Crystal  Space group  Method  Density of states within about 0.4 eV of the Fermi level [states/eV per atom]  Shear modulus (Hill average) [GPa]  Young's modulus (Hill average) [GPa]  Energy of mixing from ZrN and HfN in the Fm-3m structure [meV/atom]  Poisson's ratio (Hill average)  Longitudinal speed of sound in a polycrystal [km/s]
cubic Hf3ZrN4  Pm-3m  r²SCAN  0.305  165.9  416.8  3.380  0.256  6.442